First-principles data

DFT (PBEsol) run on epsilon-Fe finished: cell volume V (2 atoms) = 19.92 Å³
MACE-MPA-0 (machine-learned potential) run on Ba₂PdF₆ (I4/mmm, tetragonal) (remark: doubtful: it relaxed to a cell whose proportions differ from the given one's by over 8%) finished: volume of the unit cell (Z = 2) = 303.7 Å³
PET-OMat-S (machine-learned potential) run on MgIr₂Sn₂ (P3̄m1, trigonal) finished: unit cell volume = 96.67 Å³, number of formula units Z = 1
r²SCAN+U run on Ba3NiGe2O8 (P-3m1) finished: volume of the unit cell = 208.2 Å³, number of atoms in the cell = 14
MACE-MPA-0 (machine-learned potential) run on Tl₂In₂ZrTe₄ (P1̄, triclinic) finished: cell volume (Z = 1) = 309.1 Å³
DFT (PBEsol) run on arsenopyrite-type RhSb₂ finished: unit cell volume (12 atoms) = 259.6 Å³
MACE-MPA-0 (machine-learned potential) run on InAlO3 (R3c) finished: cell volume V (hexagonal axes) = 316.6 Å³, number of atoms in the cell = 30, volume per atom = 10.55 Å³
DFT (r2SCAN) run on NaMnHO (I2₁2₁2₁, orthorhombic) finished: conventional cell volume = 208.0 Å³, number of formula units Z = 4